Computed values

compound  symmetry  method  result
In2Bi  P6/mmm  r²SCAN  cell volume 87.03 Å³; number of atoms in the cell 3; volume per atom 29.01 Å³
Au₅Al₂  C2/c, no. 15  r²SCAN  unit-cell volume (28 atoms) 481.9 Å³
Cr₃GeC  Cmcm, no. 63  PBE  unit cell volume (20 atoms) 228.2 Å³
SrCuAlN  P4/nmm, no. 129  PBEsol  cell volume 135.3 Å³; number of formula units Z 2